DFT results

Rb2ZnGeSe4 (I-42m), under biaxial strain of -3% in the (100) plane | r²SCAN+rVV10 | E(ε) − E(0): 11.66 meV/atom | average of the two in-plane principal stresses (tension taken as positive): -2.356 GPa
zinc-blende ZnS (F-43m), under biaxial strain of +0.5% in the (111) plane | DFT-LDA | E(ε) − E(0): 0.495 meV/atom | average of the two in-plane principal stresses (tension taken as positive): 0.807 GPa